According to r2SCAN, tetragonal Be₂GeN₄Si [I-4] has a net moment of 0.00 μB/formula unit.
According to r2SCAN, trigonal AuBe₃Pd₂ [P-3m1] has a net moment of 0.00 μB/formula unit.
According to r²SCAN+rVV10, orthorhombic Cs₂HgPo₄Sn [C222] has a net moment of 0.00 μB/formula unit.
According to HSEsol, Gd2B3C2 [Cmmm] (remark: other calculations of this phase find no net moment) has a net moment of 14.42 μB/formula unit.